Formula  Space group  Functional  Remark  Result
Na2CdGe2Se6  Cc  AM05  -  cell volume (44 atoms) 1244 Å³
Zr2TaNbB4  Pmm2, No. 25  r²SCAN  -  cell volume 99.12 Å³; number of atoms in the cell 8
Cd2HgZn3S6  P3m1, No. 156  Stillinger-Weber (force field)  -  cell volume 266.4 Å³; number of formula units Z 1; volume per atom 22.20 Å³
Cd2Si2AsSb3  C2, No. 5  r²SCAN  -  cell volume 458.2 Å³; number of formula units Z 2; volume per atom 28.64 Å³
CsKSnCl6  F-43m, No. 216  PET-OMAD-S (machine-learned potential)  -  cell volume (Z = 4) 1050 Å³
EuB2  I4/mmm, No. 139  HSE12s  not the ground state  cell volume (Z = 2) 102.5 Å³; volume per atom 17.09 Å³
TiNbAlC  P6_3mc, No. 186  PBEsol  -  cell volume 111.4 Å³; number of atoms in the cell 8; volume per atom 13.92 Å³
half-Heusler ScNiSb  -  CHGNet 0.3.0 (machine-learned potential)  -  cell volume 230.4 Å³; number of atoms in the cell 12; volume per atom 19.20 Å³
C10H10HgI2N4  P-1, No. 2  r²SCAN+rVV10  -  cell volume 698.8 Å³; number of atoms in the cell 54
Cs6MgGe8  Pnnm, No. 58  HSE06  -  cell volume (Z = 2) 1206 Å³
antiperovskite Yb3SnO  Pm-3m, No. 221  r²SCAN+rVV10  -  cell volume (Z = 1) 105.9 Å³; volume per atom 21.17 Å³
Y2SiSe  I41/amd  r²SCAN  -  cell volume 395.0 Å³; number of formula units Z 4